r2SCAN+rVV10 predicts that rock-salt BaTe (Fm-3m) has an energy relative to competing phases of -314 meV atom⁻¹.

DFT (r2SCAN) gives Sr₄Ga₂HfWO₁₂ (P4/m) an energy relative to competing phases of 5 meV atom⁻¹.

DFT (r2SCAN) gives K₃NaAg₄(NO₃)₄F₄ (Pm) an energy relative to competing phases of 40 meV atom⁻¹.

DFT (r2SCAN) gives TaNb₄C₄N (C2/m) (remark: with spin-orbit coupling) an energy relative to competing phases of 41 meV atom⁻¹.

DFT (r2SCAN) gives GaHfN (Pm) an energy relative to competing phases of 59 meV atom⁻¹ and a DOS at the Fermi level of 0.16 per eV per atom.

r2SCAN+rVV10 predicts that Rb₃NbTeS₃ (Pnma) has an energy relative to competing phases of 11 meV atom⁻¹.

r2SCAN+rVV10 predicts that Sc₄Bi₂O (I4/mmm) (remark: with spin-orbit coupling) has an energy relative to competing phases of 103 meV atom⁻¹.

r2SCAN+rVV10 predicts that Ra₂InSb₂F (P2₁2₁2₁) has an energy relative to competing phases of -39 meV atom⁻¹.

r2SCAN+rVV10 predicts that AlHTe (P21/c) has an energy relative to competing phases of 7 meV atom⁻¹ and a crystal binding energy relative to isolated atoms of 3.18 eV atom⁻¹.

DFT (r2SCAN) predicts that VFe2B4 (Immm) has an energy relative to competing phases of 3 meV atom⁻¹ and a DOS at the Fermi level of 0.38 per eV per atom.

DFT (r2SCAN) gives ThCuAsSe (P21/c) an energy relative to competing phases of 32 meV atom⁻¹.

r2SCAN+U gives UV(BO₃)₂ (R3̄) (remark: with spin-orbit coupling) an energy relative to competing phases of 41 meV atom⁻¹.

DFT (r2SCAN) gives HfZrN₂ (R3̄m) (remark: with spin-orbit coupling) an energy relative to competing phases of 51 meV atom⁻¹.